Calculated properties

r2SCAN with HSE06 band edges run on Bi2TeO6 (P21/c), Gd on Bi's site finished: zero phonon line (electron capture at charge +1) = 3.91 eV, relaxation energy (electron capture at charge +1) = 1.11 eV, mean phonon energy (electron capture at charge +1) = 48 meV, lower bound on the Huang Rhys factor (electron capture at charge +1) = 23.0, classical barrier to nonradiative capture (electron capture at charge +1) = 1.76 eV, emission peak if radiative (electron capture at charge +1) = 2.80 eV
PET-MAD-S 1.6 (machine-learned potential) run on Ca₄N₂HCl (#166) finished: lowest optical phonon at the zone centre (negative if imaginary) = 71.93 cm⁻¹
HSE12s run on Ta2Mo2CN3 (Pmm2) finished: calculated band gap = 0.00 eV
HSE06 run on AgMg2AlS4 (I-42m) finished: calculated band gap = 3.55 eV
r2SCAN run on Cr₆CN₂ (#162) finished: elongation of the equilibrium shape = 1.01, flatness of the equilibrium shape = 1, share of the equilibrium shape on its main form of face = 36 %, mean surface energy of the equilibrium shape = 2.09 J/m², formation energy of a 5 nm particle = -0.120 eV per atom, sphericity of the equilibrium shape = 0.95
r2SCAN+rVV10 run on Ti₆Ga₂C₃Bi₂ (#164) finished: magnetic moment = 0.00 μB/atom
r2SCAN run on Y4TiCo5 (P4/mmm) finished: reflectance (450 nm) = 50 %, reflectance (550 nm) = 50 %, reflectance (633 nm) = 51 %, reflectance (650 nm) = 50 %
r2SCAN run on RhIr₂InB (#123) finished: mean interband ε2 from 800 to 2500 nm = 19
r2SCAN run on Th(AsO4)Br (C2/m) finished: electrons per atom (filled shells, Th 6d) = 1.4, band centre from the valence band top (filled shells, Th 6d) = -4.21 eV, electrons per atom (filled shells, Th 5f) = 0.6, band centre from the valence band top (filled shells, Th 5f) = -3.12 eV, electrons per atom (filled shells, As 4s) = 0.5, band centre from the valence band top (filled shells, As 4s) = -9.62 eV
r2SCAN with HSE06 band edges run on perovskite bismuth indate (#33), In on the Bi site (In(Bi)) (remark: further charges may be stable) finished: emission width at 300 K (hole capture at charge -2) = 0.60 eV
r2SCAN+rVV10 run on K₃Y₃HfSe₈ (#166) finished: mean Bader charge (K) = 0.81 e, mean Bader charge (Y) = 1.97 e, mean Bader charge (Hf) = 2.15 e, mean Bader charge (Se) = -1.31 e
HSE12s run on ordered Ta₀.₈Nb₀.₂C (#87), (001) face, thickness t = 8.9 Å (remark: doubtful: it includes the strain energy of another functional's geometry) finished: surface energy = 1.71 J/m2